With PBEsol+DMFT, we obtain for Zr6TiV3Ag2 (space group Pmm2) a Sommerfeld coefficient γ of 63.05 mJ/(mol K²).
With PBEsol+DMFT, we obtain for Hf2TaVS8 (space group P3m1) (cell parameters taken from Hf2TaZrS8) a Sommerfeld coefficient γ of 45.96 mJ/(mol K²).
With PBEsol+DMFT, we obtain for Mg4Co (space group C2/c) a Sommerfeld coefficient γ of 27.840 mJ/(mol K²).
With PBEsol+DMFT, we obtain for CoNi2Ga (space group P4/mmm) a Sommerfeld coefficient γ of 77.32 mJ/(mol K²).
With PBEsol+DMFT, we obtain for Hf3Zr6Ti3Fe2Se4 (space group P31m) a Sommerfeld coefficient γ of 40.37 mJ/(mol K²).
With PBEsol+DMFT, we obtain for ordered Mo0.5W0.5Ge2 (space group Cmmm) a Sommerfeld coefficient γ of 1.575 mJ/(mol K²).
Calculations on Nb6CN5 (space group R32) with PBEsol+DMFT yield a Sommerfeld coefficient γ of 13.26 mJ/(mol K²).
With PBEsol+DMFT, we obtain for PdInBi (space group P63mc) a Sommerfeld coefficient γ of 3.480 mJ/(mol K²).